Calculated properties

* AgCuPuS3 (space group P-1): HSE06 hybrid DFT theoretical single-spin-channel band gap 2.93 eV
* Sr₂MgFeO₆ (space group Fm3̄m, cubic): HSE06 hybrid DFT theoretical single-spin-channel band gap 2.47 eV